{"formula": "low-cristobalite aluminum orthophosphate", "sg": "#20", "xc": "AFQMC on cohesion (with the RPA's size correction)", "cohesive energy by AFQMC [eV per atom]": 5.88, "share of the cohesive energy that comes from correlation [%]": 32}
{"formula": "tetragonal CuH6K2Na", "sg": "#139", "xc": "AFQMC on cohesion (with the RPA's size correction)", "cohesive energy by AFQMC [eV per atom]": 2.10, "share of the cohesive energy that comes from correlation [%]": 39}